{"compound": "GdAg4Si2", "space_group": "Cmmm, no. 65", "method": "r2SCAN", "cell volume V (14 atoms) [Å³]": 255.1, "volume per atom [Å³]": 18.22}
{"compound": "NbMoPt6Zn4", "space_group": "I4/mmm, no. 139", "method": "PBEsol", "cell volume V [Å³]": 346.9, "number of formula units Z": 2}
{"compound": "NbH10C4OS2Cl3", "space_group": "P1, no. 1", "method": "r²SCAN+rVV10", "cell volume V (Z = 1) [Å³]": 273.2}
{"compound": "ZrNb2Si3Ge3", "space_group": "C2, no. 5", "method": "r2SCAN", "cell volume V [Å³]": 287.3, "number of atoms in the cell": 18}